Simulation summary

| Crystal | Space group | Theory | Spectral width of the indefinite-permittivity range [eV] | Absorptive part ε<sub>2</sub> of the interband dielectric function averaged from 800 to 2500 nm |
|---|---|---|---|---|
| hexagonal Ta<sub>2</sub>Ni<sub>3</sub>Zn | P6<sub>3</sub>/mmc, #194 | r2SCAN meta-GGA | 0.00 | 62 |
| Pt4In | I4/m | r2SCAN meta-GGA | 0.00 | 48 |
| tetragonal TiTaPt<sub>2</sub> | P4/mmm, #123 | r2SCAN meta-GGA | 0.00 | 25 |
| La2PtAu3Zn4 | P-4m2 | r2SCAN meta-GGA | 0.00 | 46 |